Simulation summary

## parakeldyshite (Na2ZrSi2O7) (P-1, No. 2)
r2SCAN meta-GGA results
average Bader volume of Na: 8.7 Å³
average Bader volume of Zr: 10.0 Å³
average Bader volume of Si: 2.8 Å³
average Bader volume of O: 16.5 Å³

## La2HfRh4As3 (P-4m2)
r2SCAN meta-GGA results
average Bader volume of La: 20.8 Å³
average Bader volume of Hf: 14.8 Å³
average Bader volume of Rh: 19.5 Å³
average Bader volume of As: 18.9 Å³

## B4H10 (P21/c)
r2SCAN+rVV10 results
average Bader volume of B: 4.2 Å³
average Bader volume of H: 9.7 Å³

## Cu3HfTe4 (P-43m, No. 215)
r2SCAN+rVV10 results
average Bader volume of Cu: 16.5 Å³
average Bader volume of Hf: 15.0 Å³
average Bader volume of Te: 35.6 Å³

## K2USe3 (C2/m, No. 12)
r2SCAN+rVV10 results
average Bader volume of K: 21.5 Å³
average Bader volume of U: 21.4 Å³
average Bader volume of Se: 39.6 Å³

## Ag3MgF7 (C2/m, No. 12)
r2SCAN meta-GGA results
average Bader volume of Ag: 16.4 Å³
average Bader volume of Mg: 4.5 Å³
average Bader volume of F: 13.3 Å³

## LuNiGa4 (Cmcm, No. 63)
r2SCAN meta-GGA results
average Bader volume of Lu: 15.0 Å³
average Bader volume of Ni: 14.4 Å³
average Bader volume of Ga: 17.1 Å³

## NaInHfCl6 (P-31c, No. 163)
r2SCAN+rVV10 results
average Bader volume of Na: 9.1 Å³
average Bader volume of In: 30.8 Å³
average Bader volume of Hf: 11.5 Å³
average Bader volume of Cl: 34.0 Å³

## FrGa(SeO4)2 (C2/m)
r2SCAN meta-GGA results
average Bader volume of Fr: 40.9 Å³
average Bader volume of Ga: 6.8 Å³
average Bader volume of Se: 8.3 Å³
average Bader volume of O: 15.8 Å³

## CaLa2BiO6 (R3, No. 146)
r2SCAN meta-GGA results
average Bader volume of Ca: 11.8 Å³
average Bader volume of La: 19.7 Å³
average Bader volume of Bi: 16.1 Å³
average Bader volume of O: 15.5 Å³

## C15H20O2 (Cc, No. 9)
r2SCAN+rVV10 results
average Bader volume of C: 9.5 Å³
average Bader volume of H: 6.8 Å³
average Bader volume of O: 17.8 Å³

## ScInO2Cl2 (Pmm2)
r2SCAN+rVV10 results
average Bader volume of Sc: 9.0 Å³
average Bader volume of In: 12.7 Å³
average Bader volume of O: 14.2 Å³
average Bader volume of Cl: 31.6 Å³